Task: estimate the r2SCAN+rVV10 result for TiH<sub>2</sub>(101)/ScAlN<sub>2</sub>(010) [wurtzite (10-10)] (remark: this method failed a lab check: work of separation).
Answer: work of interfacial separation 1.53 J/m2

Q: What does r2SCAN+rVV10 give for MnSb(10-10)/Mo<sub>3</sub>Te<sub>4</sub>(01-12)?
A: The work of interfacial separation is 0.772 J/m2, the shortest nearest-neighbour distance across the interface is 2.65 Å and the work function difference (MnSb minus Mo<sub>3</sub>Te<sub>4</sub>) is -0.577 eV.